{"formula": "film of cadmium tin phosphide (110) [I4̄2d] on barium titanate (110) [P4mm]", "xc": "r2SCAN+rVV10", "interface separation energy [J/m2]": 1.07, "shortest nearest-neighbour distance across the interface [Å]": 2.10, "dipole-induced potential shift at the interface [eV]": 1.60}
{"formula": "film of platinum(110) [Fm3̄m] on Sc₅Si₃(101̄0) [P6₃/mcm], coincidence cell 3", "xc": "r2SCAN+rVV10", "interface separation energy [J/m2]": 5.55, "shortest nearest-neighbour distance across the interface [Å]": 2.33, "contact potential difference [eV]": 2.06}
{"formula": "F-43m CdSe(110) on P21/c SrBiO3(010), fit 2", "xc": "r2SCAN+rVV10", "interface separation energy [J/m2]": 0.989, "shortest nearest-neighbour distance across the interface [Å]": 2.20, "dipole-induced potential shift at the interface [eV]": 1.50}
{"formula": "film of titanium cobalt antimonide (110) [F4̄3m] on yttrium platinum antimonide (110) [F4̄3m]", "xc": "r2SCAN+rVV10", "interface separation energy [J/m2]": 1.97, "shortest nearest-neighbour distance across the interface [Å]": 2.67, "dipole-induced potential shift at the interface [eV]": 0.395}
{"formula": "film of rubidium auride oxide (110) [Pm3̄m] on gallium(III) selenide (010) [Cc]", "xc": "r2SCAN+rVV10", "interface separation energy [J/m2]": 1.03, "shortest nearest-neighbour distance across the interface [Å]": 1.75, "dipole-induced potential shift at the interface [eV]": -2.45}
{"formula": "I41/a CaMoO4(001) on 4H SiC(11-20)", "xc": "r2SCAN+rVV10", "interface separation energy [J/m2]": 2.26, "shortest nearest-neighbour distance across the interface [Å]": 1.66, "dipole-induced potential shift at the interface [eV]": -0.902}
{"formula": "P63/mmc TaS2(0001) on Fm-3m Pt(111), fit 2", "xc": "r2SCAN+rVV10", "interface separation energy [J/m2]": 1.62, "shortest nearest-neighbour distance across the interface [Å]": 2.35, "contact potential difference [eV]": 0.182}
{"formula": "film of barium hexafluorotitanate (101̄0) [R3̄m] on Y₃TaO₇(010) [C222₁]", "xc": "r2SCAN+rVV10", "interface separation energy [J/m2]": 0.610, "shortest nearest-neighbour distance across the interface [Å]": 2.42, "dipole-induced potential shift at the interface [eV]": -0.435}
{"formula": "film of titanium disilicide (111) [Fddd] on Ti₆O(101̄0) [P3̄1c], coincidence cell 2", "xc": "r2SCAN+rVV10", "interface separation energy [J/m2]": 4.10, "shortest nearest-neighbour distance across the interface [Å]": 2.45, "contact potential difference [eV]": 1.35}
{"formula": "film of PdCoO₂(0001) [R3̄m] on silicon disulfide (100) [Ibam]", "xc": "r2SCAN+rVV10", "remark": "this method failed a lab check: work of separation", "interface separation energy [J/m2]": 2.28}
{"formula": "film of Zn₂PN₃(100) [Cmc2₁] on tin dioxide (100) [P4₂/mnm]", "xc": "r2SCAN+rVV10", "interface separation energy [J/m2]": 0.61, "shortest nearest-neighbour distance across the interface [Å]": 2.02, "dipole-induced potential shift at the interface [eV]": -0.98}
{"formula": "Fm-3m PbS(100) on Fm-3m SrTe(100)", "xc": "r2SCAN+rVV10", "interface separation energy [J/m2]": 0.44, "shortest nearest-neighbour distance across the interface [Å]": 3.15, "dipole-induced potential shift at the interface [eV]": 0.25}
{"formula": "film of tin dioxide (110) [P4₂/mnm] on barium selenide (100) [Fm3̄m]", "xc": "r2SCAN+rVV10", "interface separation energy [J/m2]": 0.78, "shortest nearest-neighbour distance across the interface [Å]": 2.95, "dipole-induced potential shift at the interface [eV]": 1.40}
{"formula": "P4/mmm TiAlN2(001) [rock salt (100)] on P63/mmc AuSn(10-10)", "xc": "r2SCAN+rVV10", "interface separation energy [J/m2]": 1.65, "shortest nearest-neighbour distance across the interface [Å]": 2.70, "contact potential difference [eV]": -2.78}
{"formula": "film of Gd₂BiO₂(101) [I4/mmm] on Ni₃Sn₄(201̄) [C2/m]", "xc": "r2SCAN+rVV10", "interface separation energy [J/m2]": 1.81, "shortest nearest-neighbour distance across the interface [Å]": 2.15, "contact potential difference [eV]": -0.49}
{"formula": "film of ScPt₃(111) [Pm3̄m] on copper(II) sulfide (0001) [P6₃/mmc]", "xc": "r2SCAN+rVV10", "interface separation energy [J/m2]": 2.00, "shortest nearest-neighbour distance across the interface [Å]": 2.31}